{"compound": "Au1 Cu4 Mn1", "space_group": "No. 47", "method": "r2SCAN meta-GGA", "average partial charge on manganese by Bader partitioning [e]": 0.63, "average partial charge on copper by Bader partitioning [e]": -0.04, "average partial charge on gold by Bader partitioning [e]": -0.45}
{"compound": "Mo1 Nb2 W3", "space_group": "No. 74", "method": "r2SCAN meta-GGA", "average partial charge on niobium by Bader partitioning [e]": 0.72, "average partial charge on tungsten by Bader partitioning [e]": -0.48, "average partial charge on molybdenum by Bader partitioning [e]": 0.02}
{"compound": "Au1 Cs6 H5", "space_group": "No. 12", "method": "r²SCAN+rVV10", "average partial charge on cesium by Bader partitioning [e]": 0.76, "average partial charge on gold by Bader partitioning [e]": -0.79, "average partial charge on hydrogen by Bader partitioning [e]": -0.76}
{"compound": "Ni1 Rh2 Se2", "space_group": "No. 72", "method": "r2SCAN meta-GGA", "average partial charge on nickel by Bader partitioning [e]": 0.23, "average partial charge on rhodium by Bader partitioning [e]": 0.10, "average partial charge on selenium by Bader partitioning [e]": -0.22}
{"compound": "C9H14AgN3O5", "space_group": "No. 2", "method": "r²SCAN+rVV10", "average partial charge on silver by Bader partitioning [e]": 0.57, "average partial charge on carbon by Bader partitioning [e]": 0.29, "average partial charge on oxygen by Bader partitioning [e]": -0.97, "average partial charge on nitrogen by Bader partitioning [e]": -0.64, "average partial charge on hydrogen by Bader partitioning [e]": 0.26}
{"compound": "Ce1 Gd1 Se3", "space_group": "No. 62", "method": "r²SCAN+rVV10", "average partial charge on cerium by Bader partitioning [e]": 1.80, "average partial charge on gadolinium by Bader partitioning [e]": 1.85, "average partial charge on selenium by Bader partitioning [e]": -1.22}
{"compound": "C5H11Cl2NO2PtS", "space_group": "P1", "method": "r²SCAN+rVV10", "average partial charge on chlorine by Bader partitioning [e]": -0.55}
{"compound": "V3W3Al2", "space_group": "Pmm2", "method": "r2SCAN meta-GGA", "average partial charge on vanadium by Bader partitioning [e]": 0.56, "average partial charge on tungsten by Bader partitioning [e]": -1.31, "average partial charge on aluminum by Bader partitioning [e]": 1.13}
{"compound": "Co3 Ga16 Sc4", "space_group": "No. 123", "method": "r2SCAN meta-GGA", "average partial charge on scandium by Bader partitioning [e]": 1.47, "average partial charge on cobalt by Bader partitioning [e]": -0.59, "average partial charge on gallium by Bader partitioning [e]": -0.26}
{"compound": "Ge1 Ir2 Mg1", "space_group": "No. 225", "method": "r2SCAN meta-GGA", "average partial charge on magnesium by Bader partitioning [e]": 1.63, "average partial charge on iridium by Bader partitioning [e]": -1.12, "average partial charge on germanium by Bader partitioning [e]": 0.60}
{"compound": "Ba1 Cu1 P1", "space_group": "No. 194", "method": "r2SCAN meta-GGA", "average partial charge on barium by Bader partitioning [e]": 1.30, "average partial charge on copper by Bader partitioning [e]": -0.01, "average partial charge on phosphorus by Bader partitioning [e]": -1.28}
{"compound": "Ba1 C2 F2 O6 Pb2", "space_group": "No. 166", "method": "r²SCAN+rVV10", "average partial charge on barium by Bader partitioning [e]": 1.74, "average partial charge on lead by Bader partitioning [e]": 1.48, "average partial charge on carbon by Bader partitioning [e]": 2.35, "average partial charge on oxygen by Bader partitioning [e]": -1.30, "average partial charge on fluorine by Bader partitioning [e]": -0.79}
{"compound": "Ca1 Mg14 Sn1", "space_group": "No. 38", "method": "r2SCAN meta-GGA", "average partial charge on calcium by Bader partitioning [e]": 1.17, "average partial charge on tin by Bader partitioning [e]": -2.65}
{"compound": "Ni7In3", "space_group": "C2/m", "method": "r2SCAN meta-GGA", "average partial charge on nickel by Bader partitioning [e]": -0.20, "average partial charge on indium by Bader partitioning [e]": 0.47}
{"compound": "Ba2YAg5Se6", "space_group": "C2/m", "method": "r²SCAN+rVV10", "average partial charge on silver by Bader partitioning [e]": 0.25, "average partial charge on barium by Bader partitioning [e]": 1.45, "average partial charge on yttrium by Bader partitioning [e]": 1.97, "average partial charge on selenium by Bader partitioning [e]": -1.02}
{"compound": "Cl1 O1 Rb3", "space_group": "No. 62", "method": "r²SCAN+rVV10", "average partial charge on rubidium by Bader partitioning [e]": 0.78, "average partial charge on oxygen by Bader partitioning [e]": -1.49, "average partial charge on chlorine by Bader partitioning [e]": -0.86}
{"compound": "Ga4 Ir1 Sr1", "space_group": "No. 63", "method": "r2SCAN meta-GGA", "average partial charge on strontium by Bader partitioning [e]": 1.32, "average partial charge on iridium by Bader partitioning [e]": -1.48, "average partial charge on gallium by Bader partitioning [e]": 0.04}
{"compound": "Pt2 Rh1 Sc5", "space_group": "No. 55", "method": "r2SCAN meta-GGA", "average partial charge on scandium by Bader partitioning [e]": 1.51, "average partial charge on rhodium by Bader partitioning [e]": -2.63, "average partial charge on platinum by Bader partitioning [e]": -2.45}
{"compound": "Ca2 Cr1 F8 Sr1", "space_group": "No. 47", "method": "r²SCAN+U", "average partial charge on strontium by Bader partitioning [e]": 1.71, "average partial charge on calcium by Bader partitioning [e]": 1.69, "average partial charge on chromium by Bader partitioning [e]": 1.64, "average partial charge on fluorine by Bader partitioning [e]": -0.84}
{"compound": "C11H13N5O4", "space_group": "P21", "method": "r²SCAN+rVV10", "average partial charge on carbon by Bader partitioning [e]": 0.74, "average partial charge on hydrogen by Bader partitioning [e]": 0.23, "average partial charge on oxygen by Bader partitioning [e]": -1.14, "average partial charge on nitrogen by Bader partitioning [e]": -1.30}
{"compound": "Mg1 Mo1 O6 Ra2", "space_group": "No. 225", "method": "r2SCAN meta-GGA", "average partial charge on radium by Bader partitioning [e]": 1.63, "average partial charge on magnesium by Bader partitioning [e]": 1.77, "average partial charge on molybdenum by Bader partitioning [e]": 2.81, "average partial charge on oxygen by Bader partitioning [e]": -1.31}
{"compound": "Ca5 N5 Nb1", "space_group": "No. 8", "method": "r2SCAN meta-GGA", "average partial charge on calcium by Bader partitioning [e]": 1.43, "average partial charge on niobium by Bader partitioning [e]": 2.16, "average partial charge on nitrogen by Bader partitioning [e]": -1.87}
{"compound": "Al3 Ga8 In3", "space_group": "No. 71", "method": "r2SCAN meta-GGA", "average partial charge on indium by Bader partitioning [e]": 0.24, "average partial charge on gallium by Bader partitioning [e]": -0.30, "average partial charge on aluminum by Bader partitioning [e]": 0.56}
{"compound": "Bi2 Cr1 Se6 Tl3", "space_group": "No. 12", "method": "r²SCAN+rVV10", "average partial charge on thallium by Bader partitioning [e]": 0.54, "average partial charge on bismuth by Bader partitioning [e]": 1.13, "average partial charge on chromium by Bader partitioning [e]": 1.28, "average partial charge on selenium by Bader partitioning [e]": -0.86}